Computed values

## Sr₂CaMgSe₄ (P2/m), n-type conduction
r2SCAN + SOC results
Seebeck coefficient α for a doping density of 1e+18/cm³ at 900 K: -636 μV K⁻¹
Seebeck coefficient α for a doping density of 1e+19/cm³ at 900 K: -438 μV K⁻¹
Seebeck coefficient α for a doping density of 1e+20/cm³ at 900 K: -247 μV K⁻¹
Seebeck coefficient α for a doping density of 1e+21/cm³ at 900 K: -95 μV K⁻¹

## SrZrWO6 (P-31c)
r2SCAN results
m_e* (DOS): 2.8 m_0
effective DOS N_c (T = 300 K): 1.2e+20 cm⁻³
CB1–CB2 separation: 0.03 eV
hole eff. mass: 3.4 m_0
m*_DOS,h: 6.5 m_0
effective DOS N_v (T = 300 K): 4.2e+20 cm⁻³

## Ba2Pt7Al12 (P-6)
r2SCAN results
per-atom electron population of the occupied Ba(5p) states: 5.9
barycentre of the filled part of the Ba 5p band referenced to the Fermi energy: -13.11 eV
per-atom electron population of the occupied Pt(5d) states: 9.1
barycentre of the filled part of the Pt 5d band referenced to the Fermi energy: -4.08 eV
per-atom electron population of the occupied Al(3p) states: 2.2
barycentre of the filled part of the Al 3p band referenced to the Fermi energy: -3.88 eV

## Li₂CuAs (P6₃/mmc), p-type carriers
HSE06 + SOC results
Seebeck coefficient α for a doping density of 1e+18/cm³ at 600 K: 42 μV K⁻¹
Seebeck coefficient α for a doping density of 1e+19/cm³ at 600 K: 43 μV K⁻¹
Seebeck coefficient α for a doping density of 1e+20/cm³ at 600 K: 51 μV K⁻¹
Seebeck coefficient α for a doping density of 1e+21/cm³ at 600 K: 45 μV K⁻¹

## Sr₂RhTaO₆ (Fm3̄m)
r2SCAN + SOC results
valence-band spin-splitting energy: 0.00 meV
linear spin-splitting coefficient for holes: 0.00 eV Å
conduction-band spin splitting: 0.00 meV
conduction band spin splitting parameter α_c: 0.00 eV Å

## C4H8F4MoN2O4Zn (P3121)
HSE06 results
calculated direct gap E_g^dir: 4.37 eV
calculated band gap including spin-orbit coupling: 4.36 eV

## Mg₂Co₃O₈ (P6₃mc), at 300 K
r2SCAN+U results
lattice thermal conductivity κ_L: 24 W m⁻¹ K⁻¹
lattice thermal conductivity without isotope scattering: 24 W m⁻¹ K⁻¹
lattice thermal conductivity κ_L for 100 nm grains: 12 W m⁻¹ K⁻¹
lattice thermal diffusivity: 8.2 mm²/s
constant-volume heat capacity: 2.89 MJ/(m³ K)
C_v-weighted anharmonic phonon linewidth as % of frequency: 0.66

## RbMn₄S₈ (R3̄m)
r2SCAN results
avg. Bader charge (Rb): 0.88 e
avg. Bader charge (Mn): 1.34 e
avg. Bader charge (S): -0.78 e